Simulation summary

formula, symmetry, functional, result
Mg2AgSn2, Cmmm, DFT-r2SCAN, average net Bader charge per Mg atom 1.52 e; average net Bader charge per Ag atom -1.81 e; average net Bader charge per Sn atom -0.61 e
Cs2WBr6, Fm-3m, r2SCAN+U+rVV10, average net Bader charge per Cs atom 0.85 e; average net Bader charge per W atom 1.85 e; average net Bader charge per Br atom -0.59 e
La2Ir7, R-3m, DFT-r2SCAN, average net Bader charge per La atom 1.60 e; average net Bader charge per Ir atom -0.46 e
Mg4Pt2InGe, P-6m2, DFT-r2SCAN, average net Bader charge per Mg atom 1.55 e; average net Bader charge per Pt atom -2.91 e; average net Bader charge per In atom 0.00 e; average net Bader charge per Ge atom -0.38 e